{"formula": "rhombohedral RbNdS2", "sg": "R-3m, rhombohedral", "xc": "r²SCAN+rVV10", "me* in the ab plane [m_e]": 0.50, "me*[001] [m_e]": 0.71}
{"formula": "a-Zn0.52In0.33Si0.15Ox", "xc": "r²SCAN+rVV10", "remark": "a learned potential made the glass", "Cahill minimum lattice thermal conductivity at 300 K [W m⁻¹ K⁻¹]": 0.93, "high-temperature amorphous limit of thermal conductivity (Cahill–Pohl) [W m⁻¹ K⁻¹]": 1.0, "longitudinal sound velocity [km s⁻¹]": 5.08, "S-wave velocity [km s⁻¹]": 2.51}
{"formula": "CaIn2O4", "sg": "Fd-3m", "case": "electrons", "xc": "HSE06 with spin–orbit coupling", "thermopower at 900 K for a doping level of 1e+18 cm⁻³ [uV/K]": -491, "thermopower at 900 K for a doping level of 1e+19 cm⁻³ [uV/K]": -295, "thermopower at 900 K for a doping level of 1e+20 cm⁻³ [uV/K]": -123}
{"formula": "film of hexagonal Co (0001) on hexagonal ZnO (0001)A", "xc": "r²SCAN+rVV10", "remark": "this method failed a lab check: work of separation", "ideal work of separation (W_sep) [J/m²]": 2.35}
{"formula": "triclinic C15H11ClO2", "sg": "P-1, triclinic", "xc": "r²SCAN+rVV10", "hole effective mass at 3° from the normal to the bc plane [m_e]": 2.1, "mh* at 2° from [011] [m_e]": 3.9}
{"formula": "tetragonal CaIrSi2P", "sg": "I4mm, tetragonal", "xc": "GGA-PBEsol", "V/N [Å³ per atom]": 16.8}
{"formula": "IrNi7", "sg": "Fm-3m", "case": "Ru substituting for Ir, 1 in 4", "xc": "r²SCAN", "a-axis length [Å]": 7.087, "mean dopant–neighbour distance over the 12 closest atoms [Å]": 2.501, "ΔV_atom/V_atom [%]": -0.051}
{"formula": "orthorhombic SrHfO3 (010)/cubic CaS (100) heterostructure", "xc": "r²SCAN+rVV10 with HSE06 band edges", "valence band offset Ev(SrHfO3) − Ev(CaS) [eV]": -1.89, "conduction band offset Ec(SrHfO3) − Ec(CaS) [eV]": 0.456}
{"formula": "orthorhombic Na3MoO3N", "sg": "Pmn2_1, orthorhombic", "xc": "r²SCAN", "remark": "signs depend on the cell's orientation", "ionic contribution to the electro-optic coefficient r33 [pm/V]": -0.98, "ionic contribution to the electro-optic coefficient r23 [pm/V]": 0.19, "ionic contribution to the electro-optic coefficient r42 [pm/V]": 0.20, "ionic contribution to the electro-optic coefficient r13 [pm/V]": 0.29, "ionic contribution to the electro-optic coefficient r51 [pm/V]": 0.26}
{"formula": "trigonal Ba2SrSi6O12N2", "sg": "P-3, trigonal", "case": "at a temperature of 600 K", "xc": "r²SCAN", "median phonon mean free path for heat conduction [nm]": 2.4, "thermal-conductivity-weighted median phonon group velocity [km s⁻¹]": 2.4, "median phonon lifetime (heat-carrying modes) [ps]": 1.7}
{"formula": "monoclinic Ge6Si5C3", "sg": "Cm, monoclinic", "xc": "PET-OMAD-S (machine-learned potential)", "θD from elastic constants [K]": 490.9}
{"formula": "SrRuF6", "sg": "R-3m", "xc": "r²SCAN", "V/N [Å³ per atom]": 13.2}
{"formula": "TiN(001)/In0.5Ga0.5As(001) interface with Sb substituted for As", "case": "0.72×10¹⁴ atoms/cm²", "xc": "r²SCAN", "remark": "the Fermi level reaches a band edge; an idealized interface; this method failed its lab check on Si and Ge", "change in electron barrier height upon doping [eV]": 0.02}
{"formula": "monoclinic AgZn(SO4)2", "sg": "C2/m, monoclinic", "xc": "r²SCAN", "energy separation to the next valence band of the same spin [eV]": 0.05}
{"formula": "monoclinic CaGeCl4", "sg": "C2, monoclinic", "xc": "r²SCAN+rVV10", "calculated band gap Eg [eV]": 3.54}
{"formula": "hexagonal YAl3C3", "sg": "P6_3/mmc, hexagonal", "case": "negative charge carriers (e⁻)", "xc": "r²SCAN with spin–orbit coupling", "remark": "The undoped crystal's own electrons and holes change the coefficient by 10 μV/K or more up to 10¹⁸ per cm³ at 300 K, up to 10¹⁹ at 600 K and up to 10²⁰ at 900 K, and the second set's often at heavier doping and lower temperature too. Those values hang on the gap, and on giving electrons and holes the same relaxation time. r2SCAN usually makes a gap too narrow. HSE06 gives these bands a gap of 0.60 eV", "thermopower at 300 K for a doping level of 1e+18 cm⁻³ [uV/K]": -432, "thermopower at 300 K for a doping level of 1e+19 cm⁻³ [uV/K]": -278, "thermopower at 300 K for a doping level of 1e+20 cm⁻³ [uV/K]": -110, "thermopower at 300 K for a doping level of 1e+21 cm⁻³ [uV/K]": -33}